First-principles data

GaNb₅ (Cmmm)
functional: hybrid DFT (HSE06)
unit cell volume (12 atoms): 207.9 Å³